Within r2SCAN with spin–orbit coupling, AlHS in Pnnm is found to have a spin-orbit-induced spin splitting in the valence band of 0.00 meV, a spin-splitting parameter α of the valence band of 0.00 eV Å, a conduction-band spin splitting Δc of 0.00 meV and a conduction-band spin-splitting constant α of 0.00 eV Å. ZrTl2I2Br4 in C2/m, no. 12 was studied in r2SCAN with spin–orbit coupling, where its spin-orbit-induced spin splitting in the valence band equals 0.00 meV, its spin-splitting parameter α of the valence band equals 0.00 eV Å, its conduction-band spin splitting Δc equals 0.00 meV and its conduction-band spin-splitting constant α equals 0.00 eV Å. AuK2Rb3P2 in R-3m, no. 166 was studied in r2SCAN with spin–orbit coupling, where its spin-orbit-induced spin splitting in the valence band equals 0.00 meV, its spin-splitting parameter α of the valence band equals 0.00 eV Å, its conduction-band spin splitting Δc equals 0.00 meV and its conduction-band spin-splitting constant α equals 0.00 eV Å. C18H19N in C2, no. 5 was studied in r2SCAN with spin–orbit coupling, where its spin-orbit-induced spin splitting in the valence band equals 0.00 meV and its conduction-band spin splitting Δc equals 0.00 meV. Within r2SCAN with spin–orbit coupling, C15H12O7 in P-1, no. 2 is found to have a spin-orbit-induced spin splitting in the valence band of 0.00 meV, a spin-splitting parameter α of the valence band of 0.00 eV Å, a conduction-band spin splitting Δc of 0.00 meV and a conduction-band spin-splitting constant α of 0.00 eV Å. AuCuSeS3 in P21/m, no. 11 was studied in r2SCAN with spin–orbit coupling, where its spin-orbit-induced spin splitting in the valence band equals 0.00 meV, its spin-splitting parameter α of the valence band equals 0.00 eV Å, its conduction-band spin splitting Δc equals 0.00 meV and its conduction-band spin-splitting constant α equals 0.00 eV Å.